Simulation summary

At the r2SCAN+rVV10 level, C24H32Br2N4O6 [P-1] shows a n(C 2p) per atom summed over filled states of 2.7, a barycentre of the filled part of the C 2p band referenced to the valence band edge E_v of -4.95 eV, a n(H 1s) per atom summed over filled states of 0.7, a barycentre of the filled part of the H 1s band referenced to the valence band edge E_v of -5.29 eV, a n(O 2p) per atom summed over filled states of 4.6 and a barycentre of the filled part of the O 2p band referenced to the valence band edge E_v of -3.70 eV.
Experiment gives LuIr2 (Fd-3m) a superconducting temperature of 2.47 K (C15). At the DFT-r2SCAN level, LuIr2 [Fd-3m] shows an electron–phonon coupling constant λ of 0.43, a share of the total EPC constant due to the three lowest-frequency phonon branches of 21 %, a T_c of 0.30 K, an anisotropic superconducting transition temperature of 0.41 K, a McMillan T_c of 0.34 K and a T_c^AD of 0.35 K.
At the r2SCAN + SOC level, n-type carriers in strontium vanadium oxide SrV2O6 [Pnma] (remark: The electrons are so heavy that they may hop rather than move in bands, which the calculation assumes) shows a thermopower at 900 K for a doping level of 1e+18 cm⁻³ of -888 μV/K, a thermopower at 900 K for a doping level of 1e+19 cm⁻³ of -690 μV/K, a thermopower at 900 K for a doping level of 1e+20 cm⁻³ of -491 μV/K and a thermopower at 900 K for a doping level of 1e+21 cm⁻³ of -290 μV/K.
According to DFT-r2SCAN, a copper substitutional on rhodium (next to 6 Lu and 3 Sn) in LuRhSn intermetallic [P31m] (on 1 of 9 sublattice sites) has a lattice parameter along the a axis of 7.573 Å, a c-axis length of 3.622 Å, an avg. dopant–NN distance (9 neighbors) of 2.926 Å and a lattice volume change on a per-atom basis of -0.116 %.
At the r2SCAN+rVV10 with HSE06 band edges level, trigonal GeO2(10-10)/orthorhombic SnWO4(010) shows a valence band step from SnWO4 to GeO2 of -2.83 eV and a conduction band step from SnWO4 to GeO2 of 0.82 eV.
At the DFT-r2SCAN level, AuTiS2 [P63/mmc] shows a CBM effective mass of 1.60 mₑ.
According to DFT-HSE06, InGa3AlAs5 [R3m] has a lattice parameter along the a axis of 4.077 Å, a c-axis length of 50.07 Å, a theoretical density of 5.015 g/cm³ and an average nearest-neighbor distance ⟨d_NN⟩ of 2.474 Å.
According to DFT-r2SCAN, YCoSn intermetallic [Pnma] has a net magnetic moment μ of 0.00 Bohr magnetons per atom.
According to PBEsol+DMFT, FeSn2 intermetallic [Fmmm] has a largest long-lived d-shell local moment in the paramagnetic state of 1.419 μB and a largest instantaneous d-shell moment m_inst of 2.135 μB.
At the DFT-r2SCAN level, Sr3Ir4Ga4 intermetallic [I-43m] shows an rms atomic displacement of strontium per Cartesian direction at 0 K of 0.047 Å, an rms atomic displacement of iridium per Cartesian direction at 0 K of 0.030 Å and an rms atomic displacement of gallium per Cartesian direction at 0 K of 0.042 Å.
At the PBEsol+DMFT level, LiCrTe2 [P-3m1] shows a largest long-lived d-shell local moment in the paramagnetic state of 3.315 μB and a largest instantaneous d-shell moment m_inst of 3.523 μB.
At the DFT-r2SCAN level, the (110) surface plane of FePt4 intermetallic [I4/m] (terminated by a half-occupied layer of Fe, with Pt beneath) shows a direction-averaged surface stress (tensile positive) of 2.6 N/m.